Conduction electrons in FeSbS in P2$_{1}$/c, monoclinic was studied in r2SCAN + SOC (remark: The undoped crystal's own electrons and holes change the coefficient by 10 μV/K or more up to 10¹⁸ per cm³ at 600 K and up to 10²⁰ at 900 K, and the second set's often at heavier doping and lower temperature too. Those values hang on the gap, and on giving electrons and holes the same relaxation time. r2SCAN usually makes a gap too narrow), where its (PF/τ)_max (300 K) equals 25 ×10¹⁰ W/(m K² s), its (PF/τ)_max (600 K) equals 45 ×10¹⁰ W/(m K² s) and its (PF/τ)_max (900 K) equals 55 ×10¹⁰ W/(m K² s).
Within r2SCAN+U, a (101)-oriented surface of Rh$_{2}$CrFe$_{2}$LiO$_{8}$ in P4$_{3}$2$_{1}$2, tetragonal is found to have a surface formation energy of 1.73 J/m².
Zn(N3)2 in C2 was studied in r²SCAN, where its refractive index for light polarized at θ = 88° from z and φ = 0° from x equals 1.514, its refractive index n$_{b}$ (E ∥ b) equals 1.668 and its refractive index for light polarized at θ = 2° from z and φ = 180° from x equals 1.923.
Within rev-vdW-DF2, Sc$_{5}$SbTe$_{5}$ in Cm, monoclinic is found to have a V/N of 26.7 Å^3/atom.